sodium trifluoroberyllate [I-4, #82] was studied in r2SCAN+rVV10, where its cell volume V equals 625.2 Å³ and its number of formula units Z equals 8.
Within GGA-PBEsol, SrAu2SnS4 [I222] is found to have a cell volume V (16 atoms) of 391.6 Å³.
Within r2SCAN meta-GGA, Hf₃Nb₃C₄ [P3m1, #156] is found to have a cell volume V of 142.7 Å³ and a number of atoms in the cell of 10.
Mg₂Ir₂B [Immm, #71] was studied in GGA-PBEsol, where its cell volume V equals 143.5 Å³ and its number of formula units Z equals 2.
LiOsMoO₆ [P1, #1] was studied in r2SCAN meta-GGA, where its cell volume V (Z = 1) equals 108.8 Å³.
C15b Laves phase MgCu₄Sn was studied in MACE-MPA-0 (machine-learned potential), where its cell volume V equals 357.7 Å³, its number of formula units Z equals 4 and its volume per atom equals 14.91 Å³.
Co₃NiSi₈ [R-3m, #166] was studied in GGA-PBE, where its cell volume V (hexagonal axes, 36 atoms) equals 464.4 Å³.
BaMnNiP₂ [P4/nmm, #129] was studied in r2SCAN meta-GGA, where its cell volume V equals 198.1 Å³, its number of formula units Z equals 2 and its volume per atom equals 19.81 Å³.
Within GAM, TiSi3NbC5 [P3m1] is found to have a cell volume V (Z = 1) of 115.9 Å³ and a volume per atom of 11.59 Å³.
LaCoSi₂ [Cmcm, #63] was studied in r2SCAN meta-GGA, where its cell volume V (16 atoms) equals 287.2 Å³.
Within GGA-PBE, Co₂In₂Al [Cmce, #64] is found to have a cell volume V (Z = 8) of 639.2 Å³ and a volume per atom of 15.98 Å³.
Mg2SiO4 [I-42d] was studied in HSE06 hybrid DFT, where its cell volume V (Z = 4) equals 315.0 Å³.